DFT results

r²SCAN gives Cs2Pb3 (C2/c, monoclinic) a nearest-neighbour spacing d(Pb–Pb) of 3.06 angstrom and a minimum Cs–Pb interatomic distance of 3.87 angstrom.
r²SCAN predicts that BaZn2F6 (C2/m, monoclinic) has a minimum Zn–F interatomic distance of 1.96 angstrom and a minimum Ba–F interatomic distance of 2.59 angstrom.
r²SCAN gives Ca3YB24 (Cmmm, orthorhombic) a nearest-neighbour spacing d(B–B) of 1.65 angstrom, a minimum Ca–B interatomic distance of 3.02 angstrom and a minimum Y–B interatomic distance of 3.03 angstrom.
r²SCAN gives LiPu4F10 (P-1, triclinic) a minimum Li–F interatomic distance of 2.04 angstrom and a minimum Pu–F interatomic distance of 2.40 angstrom.
r²SCAN predicts that VCu4Au5 (P4/mmm, tetragonal) has a minimum Cu–Au interatomic distance of 2.67 angstrom and a minimum V–Au interatomic distance of 2.80 angstrom.
r²SCAN gives Cs2InPu3O12 (R-3m, rhombohedral) a minimum Pu–O interatomic distance of 1.91 angstrom, a minimum In–O interatomic distance of 2.14 angstrom and a minimum Cs–O interatomic distance of 3.38 angstrom.
r²SCAN predicts that ordered In0.5Ga0.5F3 (R-3, rhombohedral) has a minimum Ga–F interatomic distance of 1.89 angstrom and a minimum In–F interatomic distance of 2.08 angstrom.
r2SCAN+rVV10 predicts that C10H8O2 (P-1) has a minimum C–H interatomic distance of 1.07 angstrom, a nearest-neighbour spacing d(C–C) of 1.20 angstrom and a minimum C–O interatomic distance of 1.23 angstrom.